Ni(001) deposited on TiO2(100) (rutile structure)
functional: r2SCAN+rVV10
interface spacing: 1.46 Å

Pb(001) on LiTaO3(10−10) (lithium niobate structure)
functional: r2SCAN+rVV10
interface spacing: 2.62 Å

Ni(001) deposited on Nb2O5(100) (B-type pentoxide type)
functional: r2SCAN+rVV10
interface spacing: 1.68 Å

Rh(001) on TiO2(101) (anatase structure)
functional: r2SCAN+rVV10
interface spacing: 1.71 Å